Calculations on AgGe2Y2 (P4/mbm) with DFT-r2SCAN yield an imaginary part of the dielectric constant due to interband transitions at 3 eV of 15 and an imaginary part of the dielectric constant due to interband transitions at 5 eV of 9.3.
With DFT-r2SCAN, we obtain for Ca3Pd2 (R-3) an imaginary part of the dielectric constant due to interband transitions at 0.5 eV of 70, an imaginary part of the dielectric constant due to interband transitions at 0.75 eV of 48, an imaginary part of the dielectric constant due to interband transitions at 1 eV of 34, an imaginary part of the dielectric constant due to interband transitions at 1.25 eV of 26, an imaginary part of the dielectric constant due to interband transitions at 1.5 eV of 17 and an imaginary part of the dielectric constant due to interband transitions at 2 eV of 8.6.
With DFT-r2SCAN, we obtain for W2Rh3Zn (P4/mmm) an imaginary part of the dielectric constant due to interband transitions at 3 eV of 22 and an imaginary part of the dielectric constant due to interband transitions at 5 eV of 13.
With DFT-r2SCAN, we obtain for Ag4Ga2Zn5 (C2/m) an imaginary part of the dielectric constant due to interband transitions at 3 eV of 8.5 and an imaginary part of the dielectric constant due to interband transitions at 5 eV of 2.8.
With DFT-r2SCAN, we obtain for NP3S4Y8 (R-3m) an imaginary part of the dielectric constant due to interband transitions at 3 eV of 3.9 and an imaginary part of the dielectric constant due to interband transitions at 5 eV of 6.6.
Calculations on In3SrZn2 (C2/m) with DFT-r2SCAN yield an imaginary part of the dielectric constant due to interband transitions at 0.5 eV of 76, an imaginary part of the dielectric constant due to interband transitions at 0.75 eV of 61, an imaginary part of the dielectric constant due to interband transitions at 1 eV of 55, an imaginary part of the dielectric constant due to interband transitions at 1.25 eV of 42, an imaginary part of the dielectric constant due to interband transitions at 1.5 eV of 35 and an imaginary part of the dielectric constant due to interband transitions at 2 eV of 27.
Calculations on Ta2Fe3Si (P63/mmc) with DFT-r2SCAN yield an imaginary part of the dielectric constant due to interband transitions at 3 eV of 17 and an imaginary part of the dielectric constant due to interband transitions at 5 eV of 10.
With DFT-r2SCAN, we obtain for ScCuZn (P-62m) an imaginary part of the dielectric constant due to interband transitions at 3 eV of 8.5 and an imaginary part of the dielectric constant due to interband transitions at 5 eV of 9.7.
With DFT-r2SCAN, we obtain for Au6ZnZr (C2/m) an imaginary part of the dielectric constant due to interband transitions at 3 eV of 16 and an imaginary part of the dielectric constant due to interband transitions at 5 eV of 7.2.
Calculations on InIr5Nb4 (P4/mmm) with DFT-r2SCAN yield an imaginary part of the dielectric constant due to interband transitions at 3 eV of 22 and an imaginary part of the dielectric constant due to interband transitions at 5 eV of 14.
Calculations on Au4Ba2Sb3Sn (P-4m2) with r²SCAN+rVV10 yield an imaginary part of the dielectric constant due to interband transitions at 3 eV of 13 and an imaginary part of the dielectric constant due to interband transitions at 5 eV of 7.0.
With r²SCAN+rVV10, we obtain for CoSe2 (P-3m1) an imaginary part of the dielectric constant due to interband transitions at 0.5 eV of 31, an imaginary part of the dielectric constant due to interband transitions at 0.75 eV of 26, an imaginary part of the dielectric constant due to interband transitions at 1 eV of 28, an imaginary part of the dielectric constant due to interband transitions at 1.25 eV of 24, an imaginary part of the dielectric constant due to interband transitions at 1.5 eV of 18 and an imaginary part of the dielectric constant due to interband transitions at 2 eV of 17.